CSi<sub>11</sub> [#8]; GGA-PBE; conventional cell volume 443.7 Å³; number of atoms in the cell 24